Computed values

Task: estimate the r²SCAN result for Mg3Ag4Zn2 (C2/m) (remark: metallic, and in good metals electrons carry most of the heat).
Answer: B/G ratio 3.08, P-wave velocity VP 4.05 km s⁻¹, transverse wave speed cT 1.93 km s⁻¹, average sound speed v_avg 2.17 km s⁻¹, θD 251 K and amorphous limit of the lattice thermal conductivity 0.67 W/(m K)

Task: estimate the r²SCAN result for ordered TiMnRhGe0.5Si0.5 (P-4m2).
Answer: B/G ratio 1.85, P-wave velocity VP 6.92 km s⁻¹, transverse wave speed cT 3.88 km s⁻¹, average sound speed v_avg 4.32 km s⁻¹, θD 549 K and amorphous limit of the lattice thermal conductivity 1.5 W/(m K)

Q: What does r²SCAN give for BaAl2P2 (P2_1/c)?
A: The B/G ratio is 1.56, the P-wave velocity VP is 5.14 km s⁻¹, the transverse wave speed cT is 3.02 km s⁻¹, the average sound speed v_avg is 3.35 km s⁻¹, the θD is 344 K and the amorphous limit of the lattice thermal conductivity is 0.74 W/(m K).

Task: estimate the r2SCAN+rVV10 result for Ge3AsTe6 (P2_1/m) (remark: metallic, and in good metals electrons carry most of the heat).
Answer: B/G ratio 2.00, P-wave velocity VP 2.79 km s⁻¹, transverse wave speed cT 1.53 km s⁻¹, average sound speed v_avg 1.71 km s⁻¹, θD 166 K and amorphous limit of the lattice thermal conductivity 0.35 W/(m K)

Task: estimate the r²SCAN result for La4RuIr2 (C2/m) (remark: metallic, and in good metals electrons carry most of the heat).
Answer: B/G ratio 3.40, P-wave velocity VP 3.10 km s⁻¹, transverse wave speed cT 1.43 km s⁻¹, average sound speed v_avg 1.61 km s⁻¹, θD 162 K and amorphous limit of the lattice thermal conductivity 0.38 W/(m K)

Task: estimate the r²SCAN result for Ca2Pt3AuZn4 (P-4m2) (remark: metallic, and in good metals electrons carry most of the heat).
Answer: B/G ratio 4.03, P-wave velocity VP 3.71 km s⁻¹, transverse wave speed cT 1.60 km s⁻¹, average sound speed v_avg 1.81 km s⁻¹, θD 204 K and amorphous limit of the lattice thermal conductivity 0.55 W/(m K)

Q: What does r²SCAN give for Sm3RuO7 (Amm2)?
A: The B/G ratio is 1.82, the P-wave velocity VP is 5.43 km s⁻¹, the transverse wave speed cT is 3.05 km s⁻¹, the average sound speed v_avg is 3.40 km s⁻¹, the θD is 425 K and the amorphous limit of the lattice thermal conductivity is 1.1 W/(m K).

Q: What does r²SCAN give for Li2Ta4O11 (R-3c)?
A: The B/G ratio is 3.22, the P-wave velocity VP is 5.69 km s⁻¹, the transverse wave speed cT is 2.66 km s⁻¹, the average sound speed v_avg is 3.00 km s⁻¹, the θD is 390 K and the amorphous limit of the lattice thermal conductivity is 1.2 W/(m K).

Q: What does r²SCAN give for Y3Mg3Pd2Pt (P-62m) (remark: metallic, and in good metals electrons carry most of the heat)?
A: The B/G ratio is 3.55, the P-wave velocity VP is 4.15 km s⁻¹, the transverse wave speed cT is 1.88 km s⁻¹, the average sound speed v_avg is 2.12 km s⁻¹, the θD is 227 K and the amorphous limit of the lattice thermal conductivity is 0.57 W/(m K).

Task: estimate the r2SCAN+U result for Zn2Fe7O12 (I41/amd).
Answer: B/G ratio 2.56, P-wave velocity VP 7.30 km s⁻¹, transverse wave speed cT 3.70 km s⁻¹, average sound speed v_avg 4.15 km s⁻¹, θD 558 K and amorphous limit of the lattice thermal conductivity 1.7 W/(m K)

Q: What does r²SCAN give for GdMg2Ag (Fm-3m) (remark: metallic, and in good metals electrons carry most of the heat)?
A: The B/G ratio is 2.36, the P-wave velocity VP is 3.64 km s⁻¹, the transverse wave speed cT is 1.89 km s⁻¹, the average sound speed v_avg is 2.12 km s⁻¹, the θD is 225 K and the amorphous limit of the lattice thermal conductivity is 0.53 W/(m K).

Q: What does r²SCAN give for Pd3Pt6Ag (P-3m1) (remark: metallic, and in good metals electrons carry most of the heat)?
A: The B/G ratio is 3.89, the P-wave velocity VP is 4.11 km s⁻¹, the transverse wave speed cT is 1.80 km s⁻¹, the average sound speed v_avg is 2.03 km s⁻¹, the θD is 243 K and the amorphous limit of the lattice thermal conductivity is 0.69 W/(m K).

Task: estimate the r²SCAN result for LaMg2Rh2 (P4/mbm) (remark: metallic, and in good metals electrons carry most of the heat).
Answer: B/G ratio 4.05, P-wave velocity VP 4.15 km s⁻¹, transverse wave speed cT 1.79 km s⁻¹, average sound speed v_avg 2.02 km s⁻¹, θD 227 K and amorphous limit of the lattice thermal conductivity 0.61 W/(m K)

Q: What does r²SCAN give for Y6NbO12 (R-3)?
A: The B/G ratio is 2.09, the P-wave velocity VP is 7.08 km s⁻¹, the transverse wave speed cT is 3.83 km s⁻¹, the average sound speed v_avg is 4.27 km s⁻¹, the θD is 534 K and the amorphous limit of the lattice thermal conductivity is 1.4 W/(m K).

Q: What does r²SCAN give for YAg4 (I4/m) (remark: metallic, and in good metals electrons carry most of the heat)?
A: The B/G ratio is 3.31, the P-wave velocity VP is 3.76 km s⁻¹, the transverse wave speed cT is 1.74 km s⁻¹, the average sound speed v_avg is 1.96 km s⁻¹, the θD is 218 K and the amorphous limit of the lattice thermal conductivity is 0.56 W/(m K).

Q: What does r2SCAN+rVV10 give for Rb4HgAs2 (R-3m)?
A: The B/G ratio is 2.30, the P-wave velocity VP is 2.51 km s⁻¹, the transverse wave speed cT is 1.32 km s⁻¹, the average sound speed v_avg is 1.47 km s⁻¹, the θD is 126 K and the amorphous limit of the lattice thermal conductivity is 0.24 W/(m K).

Task: estimate the r²SCAN result for perovskite DyGaO3.
Answer: B/G ratio 2.14, P-wave velocity VP 6.24 km s⁻¹, transverse wave speed cT 3.35 km s⁻¹, average sound speed v_avg 3.74 km s⁻¹, θD 502 K and amorphous limit of the lattice thermal conductivity 1.5 W/(m K)

Task: estimate the r²SCAN result for Cu2ZnGaS4 (I-42m) (remark: metallic, and in good metals electrons carry most of the heat).
Answer: B/G ratio 2.71, P-wave velocity VP 5.35 km s⁻¹, transverse wave speed cT 2.66 km s⁻¹, average sound speed v_avg 2.99 km s⁻¹, θD 336 K and amorphous limit of the lattice thermal conductivity 0.85 W/(m K)

Task: estimate the r²SCAN result for LaIrAl (Pnma) (remark: metallic, and in good metals electrons carry most of the heat).
Answer: B/G ratio 3.97, P-wave velocity VP 3.79 km s⁻¹, transverse wave speed cT 1.65 km s⁻¹, average sound speed v_avg 1.86 km s⁻¹, θD 201 K and amorphous limit of the lattice thermal conductivity 0.52 W/(m K)

Task: estimate the r2SCAN+U result for Cu3Ni2RhO6 (C2/m) (remark: metallic, and in good metals electrons carry most of the heat).
Answer: B/G ratio 3.27, P-wave velocity VP 5.80 km s⁻¹, transverse wave speed cT 2.70 km s⁻¹, average sound speed v_avg 3.04 km s⁻¹, θD 406 K and amorphous limit of the lattice thermal conductivity 1.3 W/(m K)

Task: estimate the r²SCAN result for BaRu2Al9 (P6/mmm) (remark: metallic, and in good metals electrons carry most of the heat).
Answer: B/G ratio 1.98, P-wave velocity VP 5.81 km s⁻¹, transverse wave speed cT 3.19 km s⁻¹, average sound speed v_avg 3.56 km s⁻¹, θD 395 K and amorphous limit of the lattice thermal conductivity 0.94 W/(m K)

Q: What does r²SCAN give for Pd3AuO6 (Cmmm) (remark: metallic, and in good metals electrons carry most of the heat)?
A: The B/G ratio is 3.58, the P-wave velocity VP is 5.41 km s⁻¹, the transverse wave speed cT is 2.44 km s⁻¹, the average sound speed v_avg is 2.75 km s⁻¹, the θD is 361 K and the amorphous limit of the lattice thermal conductivity is 1.1 W/(m K).

Task: estimate the r2SCAN+rVV10 result for C5H6OS2 (P21/c).
Answer: B/G ratio 2.26, P-wave velocity VP 3.44 km s⁻¹, transverse wave speed cT 1.81 km s⁻¹, average sound speed v_avg 2.03 km s⁻¹, θD 273 K and amorphous limit of the lattice thermal conductivity 0.80 W/(m K)

Q: What does r2SCAN+U give for Cu2CoB2O6 (P2_1/c)?
A: The B/G ratio is 2.46, the P-wave velocity VP is 6.14 km s⁻¹, the transverse wave speed cT is 3.15 km s⁻¹, the average sound speed v_avg is 3.53 km s⁻¹, the θD is 489 K and the amorphous limit of the lattice thermal conductivity is 1.5 W/(m K).

Task: estimate the r²SCAN result for Ti2V4Ga3N3 (C2/c) (remark: metallic, and in good metals electrons carry most of the heat).
Answer: B/G ratio 1.34, P-wave velocity VP 6.94 km s⁻¹, transverse wave speed cT 4.25 km s⁻¹, average sound speed v_avg 4.69 km s⁻¹, θD 608 K and amorphous limit of the lattice thermal conductivity 1.6 W/(m K)

Task: estimate the r²SCAN result for MnRuIr2 (P4/mmm) (remark: metallic, and in good metals electrons carry most of the heat).
Answer: B/G ratio 1.60, P-wave velocity VP 5.45 km s⁻¹, transverse wave speed cT 3.18 km s⁻¹, average sound speed v_avg 3.53 km s⁻¹, θD 438 K and amorphous limit of the lattice thermal conductivity 1.1 W/(m K)

Task: estimate the r2SCAN+U result for ZnMo2O4 (P1).
Answer: B/G ratio 3.43, P-wave velocity VP 5.88 km s⁻¹, transverse wave speed cT 2.69 km s⁻¹, average sound speed v_avg 3.04 km s⁻¹, θD 396 K and amorphous limit of the lattice thermal conductivity 1.2 W/(m K)

Q: What does r²SCAN give for Mn3Fe2Si3 (P6_3/mcm) (remark: metallic, and in good metals electrons carry most of the heat)?
A: The B/G ratio is 1.78, the P-wave velocity VP is 6.77 km s⁻¹, the transverse wave speed cT is 3.83 km s⁻¹, the average sound speed v_avg is 4.26 km s⁻¹, the θD is 551 K and the amorphous limit of the lattice thermal conductivity is 1.5 W/(m K).

Task: estimate the r2SCAN+rVV10 result for C6H4O2N2 (P-1).
Answer: B/G ratio 2.01, P-wave velocity VP 3.61 km s⁻¹, transverse wave speed cT 1.98 km s⁻¹, average sound speed v_avg 2.20 km s⁻¹, θD 304 K and amorphous limit of the lattice thermal conductivity 0.91 W/(m K)

Q: What does r2SCAN+rVV10 give for ordered La3GeTe1.5Se0.5 (C2/m) (remark: metallic, and in good metals electrons carry most of the heat)?
A: The B/G ratio is 1.78, the P-wave velocity VP is 4.15 km s⁻¹, the transverse wave speed cT is 2.35 km s⁻¹, the average sound speed v_avg is 2.61 km s⁻¹, the θD is 245 K and the amorphous limit of the lattice thermal conductivity is 0.49 W/(m K).

Q: What does r²SCAN give for Y2Pd5Sn2 (P4/mmm) (remark: metallic, and in good metals electrons carry most of the heat)?
A: The B/G ratio is 3.72, the P-wave velocity VP is 4.16 km s⁻¹, the transverse wave speed cT is 1.85 km s⁻¹, the average sound speed v_avg is 2.09 km s⁻¹, the θD is 230 K and the amorphous limit of the lattice thermal conductivity is 0.60 W/(m K).

Q: What does r2SCAN+rVV10 give for C2H6Br2S (P2_1/c)?
A: The B/G ratio is 2.16, the P-wave velocity VP is 2.71 km s⁻¹, the transverse wave speed cT is 1.45 km s⁻¹, the average sound speed v_avg is 1.62 km s⁻¹, the θD is 202 K and the amorphous limit of the lattice thermal conductivity is 0.55 W/(m K).